Computed values

We ran DFT (r2SCAN) on BaAuPb3 (Cmmm) and found that its highest Γ-point phonon frequency without LO–TO splitting is 133 cm-1 and its min. optical phonon freq. is -38 cm-1.